DFT results

Formula; Functional; Remark; Electronic dielectric constant ε_el; Static dielectric constant ε_0
Al0.8Ca0.2O1.298N0.068 glass; r2SCAN+rVV10; a learned potential made the glass; 2.89; 10.1
80SiO2-14.3La2O3-5.7ZrO2 glass (mol%); r2SCAN+rVV10; a learned potential made the glass; 2.81; 9.17
53.4ZrO2-33SiO2-13.6Y2O3 glass (mol%); r2SCAN+rVV10; a learned potential made the glass; 3.72; 15.7
10PbO-90TeO2 glass (mol%); r2SCAN+rVV10; a learned potential made the glass; 4.62; 25.6
Al0.52Si0.35Hf0.13O0.696N0.696 glass; r2SCAN+rVV10; a learned potential made the glass; 3.76; 11.3
Ge19As17S33Se31 glass; r2SCAN+rVV10; a learned potential made the glass; 5.75; 8.79
amorphous Hf87Lu13 oxide; r2SCAN+rVV10; a learned potential made the glass; 4.37; 21.5
amorphous Hf51Si24Y19La6 oxide; r2SCAN+rVV10; a learned potential made the glass; 3.78; 16.2
Si0.84B0.1Ba0.06O0.451N0.959 glass; r2SCAN+rVV10; a learned potential made the glass; 3.37; 7.41
57.1SiO2-25.7Al2O3-17.1La2O3 glass (mol%); r2SCAN+rVV10; a learned potential made the glass; 2.90; 10.4